First-principles data

Crystal & Symmetry & System & Method & Remark & Result \\
\hline
LaAsS$_3$ & P2$_1$/m & - & r²SCAN + spin-orbit coupling & - & energy separation of the spin-split valence bands 0.00 meV; valence-band spin-splitting coefficient α 0.00 eV Å; CB spin splitting 0.00 meV; linear spin-splitting coefficient of the conduction band 0.00 eV Å \\
Ag$_4$CdSi$_2$S$_7$ & Cc & - & DFT-r2SCAN & - & elastic shear modulus 15.5 GPa; Young's modulus of elasticity 42.2 GPa; Poisson's ratio (μ) 0.36; crystallographic density D$_x$ 4.49 g/cm3; K 51.0 GPa; universal anisotropy index (5G_V/G$_R$ + K$_V$/K$_R$ − 6) 0.28 \\
GeRuSi & Pnma & - & DFT-HSE06 & - & calculated energy band gap 0.00 eV \\
skutterudite iridium triarsenide & - & Sn$_{\mathrm{As}}$ & r²SCAN with HSE06 band edges & - & (-1/0) charge transition level above the VBM 0.00 eV; (-1/0) charge transition level below the CBM 0.75 eV \\
Tl2Co(H2P2O7)2·2H2O & P-1 & - & r²SCAN+U & - & bulk-to-shear modulus ratio 2.08; compressional wave velocity 3.19 km/s; S-wave velocity V$_S$ 1.72 km/s; mean sound velocity v$_m$ 1.92 km/s; Debye temperature (Θ$_D$) 250 K; theoretical minimum κ$_L$ 0.71 W m-1 K-1 \\
AlSb (aluminum antimonide) & - & at 600 K & r²SCAN+rVV10 & - & median MFP of heat-carrying phonons 140 nm; median speed of heat-carrying phonons 2.6 km/s; median lifetime of heat-carrying phonons 44 ps \\
BiW$_2$S$_4$Cl$_2$F & P1 & (01$\bar{2}$) facet & DFT-r2SCAN & may be polar & E$_{surf}$ 0.49 J/m² \\
Nb$_6$VFe & I4/mmm & - & DFT-r2SCAN & - & Neel temperature 146 K; mean-field ordering temperature 201 K; bandwidth of spin-wave excitations 113 meV; maximum magnon velocity 27 km/s \\